DFT results

crystal; symmetry; functional; result
ScCa4S5; I4/mmm; DFT-r2SCAN; "modulus of elasticity in shear 47.6 GPa; tensile modulus 116 GPa; transverse contraction ratio 0.21; ρ 2.78 g/cm3; incompressibility K 67.4 GPa; A_U 0.37"
LaMn2Si2; I4/mmm; DFT-r2SCAN; "modulus of elasticity in shear 68 GPa; tensile modulus 161 GPa"
Os2RaO6; P-1; DFT-r2SCAN; "modulus of elasticity in shear 72 GPa; tensile modulus 183 GPa"
Al2ZnSe4; C2/m; DFT-r2SCAN; "modulus of elasticity in shear 27 GPa; tensile modulus 67 GPa"